PET-OMat-S (machine-learned potential) predicts that Na<sub>2</sub>InBiIBr<sub>5</sub> (space group P1) has an energy of formation of -1.2 eV/atom.
In experiments on CoTiO3 (R-3), the formation enthalpy is -1207 kJ/mol (298 K). PBEsol gives CoTiO<sub>3</sub> (space group R-3) an energy of formation of -2.1 eV/atom.
r2SCAN+rVV10 gives BaAg2SiTeS3 (space group P1) an energy of formation of -0.9 eV/atom.
r2SCAN predicts that ScPd<sub>5</sub>P (space group P4/mmm) has an energy of formation of -0.8 eV/atom.
r2SCAN+rVV10 predicts that TaS<sub>4</sub>At (space group P-1) has an energy of formation of -0.6 eV/atom.
r2SCAN predicts that Ba<sub>4</sub>TiN<sub>4</sub> (space group P-1) has an energy of formation of -1.0 eV/atom.
HSE06 gives Ta<sub>4</sub>Ti<sub>2</sub>C<sub>3</sub> (space group P3m1) (remark: doubtful: it includes the strain energy of another functional's geometry) an energy of formation of -0.8 eV/atom.
r2SCAN gives DyP<sub>5</sub> (space group P2<sub>1</sub>/m) an energy of formation of -0.7 eV/atom.